DFT results

| Formula | Space group | Theory | Result |
|---|---|---|---|
| LaAu3In7 | R-3c | r²SCAN | energy above the hull (EAH) 12 meV atom⁻¹; cohesive energy 3.26 eV/atom; density of states at the Fermi energy 0.24 per eV per atom; band value of the electronic specific heat coefficient 6.3 mJ/(mol K²); volumetric mass density 9.91 g cm⁻³; DFT+SOC formation energy -0.457 eV/atom |
| tetragonal yttrium rhodium platinum boride YRh2PtB | #123 | r²SCAN | energy above the hull (EAH) 0.0 meV atom⁻¹; cohesive energy 6.28 eV/atom; density of states at the Fermi energy 0.04 per eV per atom; band value of the electronic specific heat coefficient 0.45 mJ/(mol K²); volumetric mass density 11.15 g cm⁻³; DFT+SOC formation energy -0.887 eV/atom |
| Mg2Ag5Al3 | C2/m | r²SCAN | energy above the hull (EAH) 93 meV atom⁻¹; cohesive energy 2.90 eV/atom; density of states at the Fermi energy 0.25 per eV per atom; band value of the electronic specific heat coefficient 5.9 mJ/(mol K²); volumetric mass density 6.17 g cm⁻³ |
| trigonal cobalt silicide Co2Si3 | #164 | r²SCAN | energy above the hull (EAH) 60 meV atom⁻¹; cohesive energy 5.06 eV/atom; density of states at the Fermi energy 0.32 per eV per atom; band value of the electronic specific heat coefficient 3.75 mJ/(mol K²); volumetric mass density 5.81 g cm⁻³ |
| tetragonal LaCuCmO4 | #107 | r²SCAN | energy above the hull (EAH) 2 meV atom⁻¹; cohesive energy 6.08 eV/atom; density of states at the Fermi energy 0.23 per eV per atom; band value of the electronic specific heat coefficient 0.66 ×10⁻⁴ k_B/K per atom; volumetric mass density 8.82 g cm⁻³; total magnetic moment 0.00 μB per formula unit |
| FeRh18Zn10B8 | P4/mbm | r²SCAN | energy above the hull (EAH) 20 meV atom⁻¹; cohesive energy 4.96 eV/atom; density of states at the Fermi energy 0.25 per eV per atom; band value of the electronic specific heat coefficient 22.2 mJ/(mol K²); volumetric mass density 9.82 g cm⁻³ |
| tetragonal barium rhodium indium germanide BaRhInGe | #129 | r²SCAN | energy above the hull (EAH) 108 meV atom⁻¹; cohesive energy 4.09 eV/atom; density of states at the Fermi energy 0.26 per eV per atom; band value of the electronic specific heat coefficient 2.44 mJ/(mol K²); volumetric mass density 6.48 g cm⁻³ |
| MgZn | Cmcm | r²SCAN | energy above the hull (EAH) 26 meV atom⁻¹; cohesive energy 1.69 eV/atom; density of states at the Fermi energy 0.28 per eV per atom; band value of the electronic specific heat coefficient 1.32 mJ/(mol K²); volumetric mass density 4.20 g cm⁻³ |
| orthorhombic niobium chromium silicide NbCr2Si6 | #21 | r²SCAN | energy above the hull (EAH) 87 meV atom⁻¹; cohesive energy 4.87 eV/atom; density of states at the Fermi energy 0.14 per eV per atom; band value of the electronic specific heat coefficient 2.97 mJ/(mol K²); volumetric mass density 5.30 g cm⁻³ |
| tetragonal intermetallic ZrRu4Al3 | #123 | r²SCAN | energy above the hull (EAH) 0.0 meV atom⁻¹; cohesive energy 5.94 eV/atom; density of states at the Fermi energy 0.73 per eV per atom; band value of the electronic specific heat coefficient 13.84 mJ/(mol K²); volumetric mass density 8.36 g cm⁻³ |
| Zr2TaPt | P4/mmm | r²SCAN | energy above the hull (EAH) 102 meV atom⁻¹; cohesive energy 6.77 eV/atom; density of states at the Fermi energy 0.78 per eV per atom; band value of the electronic specific heat coefficient 7.40 mJ/(mol K²); volumetric mass density 12.03 g cm⁻³; DFT+SOC formation energy -0.510 eV/atom |
| orthorhombic lanthanum palladium nitride La3PdN | #62 | r²SCAN | energy above the hull (EAH) 0.0 meV atom⁻¹; cohesive energy 5.11 eV/atom; density of states at the Fermi energy 0.86 per eV per atom; band value of the electronic specific heat coefficient 10.15 mJ/(mol K²); volumetric mass density 7.16 g cm⁻³ |